r2SCAN run on GaYNd6 (space group P4/mmm) finished: unit cell volume = 265.1 Å³, number of atoms in the cell = 8, volume per atom = 33.14 Å³
rev-vdW-DF2 run on PtPd3Se8 (space group C2/m) finished: unit cell volume = 482.5 Å³, number of atoms in the cell = 24
PET-OMat-S (machine-learned potential) run on Ti3C2N (space group Immm) finished: unit cell volume (12 atoms) = 119.8 Å³
PBEsol run on Ni3PtFe3 (space group I4mm) (remark: doubtful: it relaxed to a cell whose proportions differ from the given one's by over 8%) finished: unit cell volume = 162.1 Å³, number of formula units Z = 2
r2SCAN-L run on Cs2Hg3S4 (space group Ibam) finished: unit cell volume (Z = 4) = 1084 Å³
PET-OMAD-S (machine-learned potential) run on Sn2Ge3Si3 (space group P3m1) finished: unit cell volume (8 atoms) = 195.3 Å³, volume per atom = 24.41 Å³
PBEsol run on ZnHg3MgTe5 (space group R3m) finished: unit cell volume (hexagonal axes) = 988.4 Å³, number of atoms in the cell = 30
PBEsol run on rutile-type zirconia finished: unit cell volume (6 atoms) = 76.27 Å³
PBEsol run on A15 SnMo3 finished: unit cell volume = 129.8 Å³, number of formula units Z = 2
r2SCAN run on La3Zr2N5I2 (space group I4/mmm) finished: unit cell volume (24 atoms) = 518.2 Å³
PBEsol run on ZnMg3O4 (space group P-6m2) finished: unit cell volume = 88.97 Å³, number of formula units Z = 1
HSE06 run on ReCrSc2CSi2 (space group P1) finished: unit cell volume = 102.2 Å³, number of atoms in the cell = 7, volume per atom = 14.60 Å³
r2SCAN run on strontium magnesium tungstate (space group C2/m) finished: unit cell volume = 247.4 Å³, number of atoms in the cell = 20
r2SCAN run on LaLu3Te2SeS (space group Pm) finished: unit cell volume (8 atoms) = 204.7 Å³, volume per atom = 25.59 Å³
HSE06+D3 run on OF2 (space group I41/amd) (remark: doubtful: two programs disagree under rVV10) finished: unit cell volume (24 atoms) = 414.6 Å³
r2SCAN run on Al2NiSc6 (space group P-62m) finished: unit cell volume = 189.1 Å³, number of formula units Z = 1, volume per atom = 21.01 Å³
PBEsol run on Ga2Au2ScY (space group C2/m) finished: unit cell volume = 228.6 Å³, number of atoms in the cell = 12, volume per atom = 19.05 Å³
PET-OMat-S (machine-learned potential) run on CdPb3SeTe3 (space group Cm) finished: unit cell volume (Z = 2) = 526.2 Å³, volume per atom = 32.89 Å³
BEEF-vdW run on gallium antimonide (space group R-3m) finished: unit cell volume (hexagonal axes) = 371.6 Å³, number of atoms in the cell = 12
r2SCAN+rVV10 run on CaAs2O6 (space group P-31m) finished: unit cell volume = 102.3 Å³, number of formula units Z = 1
MACE-MPA-0 (machine-learned potential) run on Fe2GaB2 (space group Cmmm) finished: unit cell volume (10 atoms) = 89.81 Å³
GFN1-xTB (tight binding) run on TiC (space group P63/mmc) finished: unit cell volume (4 atoms) = 41.73 Å³
r2SCAN run on VLa2AsO8 (space group I-4m2) finished: unit cell volume = 362.4 Å³, number of formula units Z = 2, volume per atom = 15.10 Å³
r2SCAN run on rock salt niobium carbide finished: unit cell volume = 90.03 Å³, number of formula units Z = 4